Calculated properties

Crystal; Space group; Case; experiment; Theory; Remark; m_e* [m_0]
tetragonal AlBN2; #115; strained +3% in shear between [001] and [100]; -; LDA; -; 0.42
rhombohedral TlYSe2; #166; -; -; r²SCAN+rVV10; -; 0.79
Li3Sb; Fm-3m; -1.6% biaxial strain in the (001) plane; -; LDA; -; 0.38
rhombohedral CaCN2; #166; +1.6% biaxial strain parallel to (0001); -; PBEsol; -; 0.61
wurtzite CdS; #186; -; electron mass = 0.205 m_e (wurtzite, single crystal, exciton magneto-absorption); TASK; -; 0.22
tetragonal GeTiO4; #113; in the GeSiO4 lattice; -; RPBE; -; 1.23
antifluorite K2S; -; -; -; PBE+D3(BJ); -; 0.36
monoclinic NaCrTiS4; #6; -; -; r²SCAN+rVV10; -; 0.73
tetragonal SrCu2O2; #141; -; -; r²SCAN+rVV10; -; 0.35
InAlP2; P3m1; -; -; RPBE; -; 0.41
ScSbSeTe2; -; isolated sheet; -; PBEsol; -; 0.23
zinc-blende ZnS; F-43m; at 10 GPa; ZnS (cubic, F-43m) at ambient pressure: electron mass = 0.34 m_e; revPBE+D3(BJ); -; 0.20
SbAsO4; P21/m; -; -; r2SCAN; -; 0.94
ZnIn2Se4; I-4; -; -; LDA; -; 0.09
MgO; -; -; -; PBEsol; -; 0.34
CdSb2S3Br2; P21/m; -; -; r²SCAN+D4; -; 0.68
rhombohedral Ge3Te2Br2; #166; -; -; r²SCAN+rVV10; -; 0.41
zinc blende AlP; -; under an applied pressure of 4 GPa; -; WC; -; 0.31
cubic BAs; F-43m; +1.12% shear strain between [110] and [001]; -; GFN1-xTB (tight binding); doubtful; 0.35
Ga2GeSe2; P3m1; -; -; r2SCAN; -; 0.12
AlAs; -; +1.6% biaxial strain parallel to (111); unstrained AlAs (F-43m): electron mass = 0.71 m_e (low temperature); PBE+D3; -; 0.33
cubic BP; -; -; electron mass = 0.67 m_e (zincblende, 300 K); PBEsol; -; 0.31
Sc2GaN3; I4/mmm; -4.5% uniaxial strain along [001], other dimensions held; -; PBEsol; doubtful: the gap is so narrow that the bands may be inverted; 0.24
monoclinic Be2LaScO5; #9; -; -; PBE; -; 1.50
tetragonal ordered Mg0.5Zn0.5O; #115; +0.8% biaxial strain parallel to (100); -; PBE; -; 0.26
α-quartz-type CO2; -; under an applied pressure of 10 GPa; -; PBE; -; 1.11
ordered Hf0.5Zr0.5O2; #7; -0.8% biaxial strain parallel to (001); -; r2SCAN; -; 1.81
tetragonal CuAlSn2P4; #82; -; -; r2SCAN; -; 0.27
tetragonal YScGa2N4; #99; -; -; LDA; doubtful; 0.26
tetragonal KLiTe; #129; -; -; PBEsol; -; 0.24
cubic ordered CuI0.75Cl0.25; #215; -; -; PBE; -; 0.17
rhombohedral KNbO3; -; -; -; PBE; doubtful; 0.92